Computed values

According to DFT (r2SCAN), VWO4 (Pmc21) (remark: another spin order may be lower) has a net magnetic moment per formula unit of 2.01 μB.

According to DFT (PBEsol), Ti4Cd4InB6 (P3m1, trigonal) has a total spin moment of 0.00 μB/formula unit.

According to hybrid DFT (HSE06), TbB2 (P6/mmm, hexagonal) (remark: other calculations of this phase find no net moment) has a net moment per formula unit of 6.40 μB.

According to DFT (r2SCAN), quadruple perovskite YCu3Cr4O12 has a total spin moment of 0.00 μB/formula unit.

At the SOGGA level, Li4FeAs2 (Immm, orthorhombic) (remark: another spin order may be lower) shows a magnetic moment per formula unit of 2.82 μB.

At the DFT (r2SCAN) level, Fe4CoGa2 (R-3m, rhombohedral) shows a net moment per formula unit of 11.41 μB.

At the DFT (r2SCAN) level, La3CoZn (Pmc21, orthorhombic) shows a total spin moment per formula unit of 0.1 μB.

At the r2SCAN+rVV10 level, Sr5Ag6Te2 (P-3m1, trigonal) shows a total spin moment of 0.00 μB per formula unit.